First-principles data

Compound  Symmetry  System  Functional  Remark  Result  experiment
Li2SiF6  P321  -  DFT (r2SCAN)  -  convex hull distance ΔE<sub>hull</sub> 0.0 meV/atom; cohesive energy 4.84 eV per atom; calculated density 2.99 g/cm³  density = 2.8 g/cm³ (hexagonal)
Ag2CuSbS4  I-42m  holes  r2SCAN with spin–orbit coupling  The undoped crystal's own electrons and holes change the coefficient by 10 μV/K or more up to 10¹⁹ per cm³ at 300 K, up to 10²⁰ at 600 K and up to 10²⁰ at 900 K, and the second set's often at heavier doping and lower temperature too. Those values, of which some even have their sign reversed, hang on the gap, and on giving electrons and holes the same relaxation time. r2SCAN usually makes a gap too narrow. HSE06 gives these bands a gap of 0.68 eV  maximum S²σ/τ at 300 K 14 ×10¹⁰ W/(m K² s); maximum S²σ/τ at 600 K 41 ×10¹⁰ W/(m K² s); maximum S²σ/τ at 900 K 56 ×10¹⁰ W/(m K² s)  -
tetragonal AlCrTi<sub>2</sub>  P4/mmm  -  DFT (r2SCAN)  -  largest sphere-integrated spin magnetic moment 1.10 μB  -
orthorhombic RhNi<sub>2</sub>P  Cmcm  -  DFT (r2SCAN)  -  Ni–P nearest-neighbor distance 2.24 Å; Rh–P nearest-neighbor distance 2.36 Å  -
monoclinic AgAs<sub>2</sub>Se<sub>2</sub>Br<sub>2</sub>  C2/m  -  r2SCAN+rVV10  -  As–Se nearest-neighbor distance 2.50 Å; Ag–Br nearest-neighbor distance 2.74 Å  -
rhombohedral Cr<sub>3</sub>Cu<sub>2</sub>GeS<sub>8</sub>  R-3m  -  DFT (r2SCAN)  -  Cu-3d N(E<sub>F</sub>) per eV per Cu atom 0.57; Cr-3d N(E<sub>F</sub>) per eV per Cr atom 0.23; Ge-4s N(E<sub>F</sub>) per eV per Ge atom 0.012; Ge-4p N(E<sub>F</sub>) per eV per Ge atom 0.027; S-3p N(E<sub>F</sub>) per eV per S atom 0.36  -
tetragonal In<sub>5</sub>Pt<sub>2</sub>Zr  I4/mmm  -  PET-OMat-S (machine-learned potential)  -  isotropic shear modulus μ (Hill approximation) 28.52 GPa; modulus of elasticity (Hill average) 76.93 GPa; elastic modulus C<sub>11</sub> 121.3 GPa; elastic modulus C<sub>12</sub> 54.81 GPa; elastic modulus C<sub>13</sub> 70.66 GPa; elastic modulus C<sub>33</sub> 132.7 GPa  -
cubic InAgZnCa  F-43m  -  DFT (r2SCAN)  -  V/N 20.9 Å³/atom  -
tetragonal Pt<sub>2</sub>CrV  P4/mmm  -  DFT (r2SCAN)  -  absolute value of eQV_zz/h at the chromium nucleus 1.79 MHz; highest ν<sub>NQR</sub>(Cr) 0.895 MHz  -
gamma-AlTi(100)  -  -  r2SCAN+rVV10  -  specific surface energy 2.26 J/m²  -
monoclinic TiHf<sub>2</sub>Mg<sub>3</sub>N<sub>6</sub>  C2/m  -  DFT (r2SCAN)  -  shear modulus 150 GPa; tensile modulus 361 GPa; transverse contraction ratio 0.20; calculated density 7.23 g/cm³; bulk modulus 200 GPa; universal elastic anisotropy (A<sub>U</sub>) 0.50  -
monoclinic Ta<sub>2</sub>Ca<sub>2</sub>O<sub>7</sub>  C2/m  H interstitial (H<sub>i</sub>)  r2SCAN with HSE06 band edges  -  transition level (+/-) above E<sub>v</sub> 4.23 eV; transition level (+/-) below E<sub>c</sub> 2.02 eV  -
tetragonal BiCaNa<sub>2</sub>H  P4/mmm  -  DFT (r2SCAN)  -  absolute value of eQV_zz/h at the calcium nucleus 1.90 MHz; highest ν<sub>NQR</sub>(Ca) 0.408 MHz; V<sub>zz</sub> at the Bi nucleus 15.5 ×10²¹ V/m²; asymmetry parameter of the electric field gradient at Bi 0.00; absolute value of eQV_zz/h at the bismuth nucleus 158 MHz; highest ν<sub>NQR</sub>(Bi) 26.4 MHz  -
Cu4ZrTe4  I-42m  -  DFT (r2SCAN)  -  powder SHG coefficient 71.7 pm/V; maximum second-order NLO coefficient d for co-polarized fundamental and SH waves 98.0 pm/V; Miller δ 0.088 pm/V  -
monoclinic Na<sub>2</sub>SrMgP<sub>2</sub>O<sub>8</sub>  C2/c  -  r2SCAN shifted to the HSE06 gap  -  direct absorption edge (α = 1 μm⁻¹) 7.77 eV; theoretical absorption onset relative to the band gap 0.64 eV; direct absorption edge (α = 10 μm⁻¹) 8.84 eV; absorption coefficient at 589 nm from direct transitions 0.00 per μm; ideal solar cell efficiency for a 0.5 μm thick absorber with direct absorption only 0.0 %  -
tetragonal AuRhTa<sub>2</sub>  P4/mmm  -  DFT (r2SCAN)  -  width of the hyperbolic region 0.00 eV; interband ε<sub>2</sub> averaged over 800–2500 nm 39  -
monoclinic TiY<sub>4</sub>O<sub>4</sub>Se<sub>4</sub>  C2/m  -  DFT (r2SCAN)  -  convex hull distance ΔE<sub>hull</sub> 0.0 meV/atom; cohesive energy 6.22 eV per atom; calculated density 5.24 g/cm³  -
tetragonal AgCo<sub>2</sub>Hf<sub>2</sub>  P4/mbm  -  DFT (r2SCAN)  -  magnetic moment 0.00 μB/atom  -
orthorhombic AgErBaSe<sub>3</sub>  Cmcm  at 300 K  r2SCAN+rVV10  -  lattice thermal conductivity (κ<sub>l</sub>) along [100] 2.4 W/(m K); κ<sub>L</sub>,b 1.3 W/(m K); phonon thermal conductivity parallel to c 1.5 W/(m K)  -
Mg3Rh2Ni  Cmmm  -  r2SCAN+rVV10  -  formation energy from the elements -0.34 eV per atom  -
monoclinic Al<sub>3</sub>Ti<sub>4</sub>Sc<sub>2</sub>C<sub>3</sub>  C2/c  -  DFT (r2SCAN)  -  Ti–C nearest-neighbor distance 2.09 Å; Sc–C nearest-neighbor distance 2.33 Å; Al–Al nearest-neighbor distance 2.72 Å  -
Pb2TcBr8  C2/m  -  r2SCAN+rVV10  -  convex hull distance ΔE<sub>hull</sub> 31 meV/atom; cohesive energy 3.05 eV per atom; calculated density 5.23 g/cm³; E<sub>form</sub> (SOC) -0.753 eV per atom  -
monoclinic C<sub>8</sub>H<sub>6</sub>Se<sub>2</sub>  P2<sub>1</sub>/c  -  TASK  -  theoretical minimum direct energy gap 3.039 eV  -
Ca2PmTaO6  Pc  -  DFT (r2SCAN)  -  average Ca Bader charge 1.59 e; average Pm Bader charge 2.19 e; average Ta Bader charge 2.99 e; average O Bader charge -1.39 e  -
Hf3NiRhAuAl3  P-6  -  DFT (r2SCAN)  -  absolute value of eQV_zz/h at the aluminum nucleus 3.04 MHz; highest ν<sub>NQR</sub>(Al) 0.872 MHz  -
tetragonal NpLaLi<sub>2</sub>O<sub>2</sub>Se<sub>2</sub>  P4mm  -  DFT (r2SCAN)  -  size of the spin moment per neptunium atom with spin-orbit interaction included 3.18 μB  -
NdBiO4  P2/c  -  DFT (r2SCAN)  -  formation energy from the elements -2.14 eV per atom  -
triclinic C<sub>20</sub>H<sub>14</sub>ClN  P-1  -  r2SCAN+rVV10  -  splitting of the top two valence bands 0.01 eV  -
monoclinic Au<sub>2</sub>Rb<sub>4</sub>HCl  P2/m  -  hybrid DFT (HSE06)  -  theoretical bandgap energy 3.12 eV  -
tetragonal AlLa<sub>8</sub>  I4/mmm  -  DFT (r2SCAN)  -  volume-normalised absorption cross-section of a small spherical particle in water over 400–700 nm 13 μm²/μm³; volume-normalised absorption cross-section of a small spherical particle in water over 700–1350 nm 3.2 μm²/μm³  -
hexagonal In<sub>3</sub>Cu<sub>2</sub>PdMg<sub>3</sub>  P-62m  -  DFT (r2SCAN)  -  Mg–Pd nearest-neighbor distance 2.67 Å; Mg–Cu nearest-neighbor distance 2.79 Å; Cu–In nearest-neighbor distance 2.89 Å  -
tetragonal EuRbBr<sub>3</sub>  I4/mcm  -  r2SCAN+rVV10  -  absolute value of eQV_zz/h at the europium nucleus 35.5 MHz; highest ν<sub>NQR</sub>(Eu) 10.6 MHz  -